According to OFR2, Ni5Ag [P4/mmm] has a unit cell volume of 68.82 Å³, a number of formula units Z of 1 and a volume per atom of 11.47 Å³.

According to r²SCAN, Sc4Zn3Ga [Im-3m] has a unit cell volume of 295.7 Å³ and a number of formula units Z of 2.

According to MACE-MPA-0 (machine-learned potential), Mo3Pt [P2/m] has a unit cell volume (Z = 1) of 62.19 Å³.

At the r²SCAN level, BeO [F-43m] shows a unit cell volume (Z = 4) of 54.72 Å³ and a volume per atom of 6.840 Å³.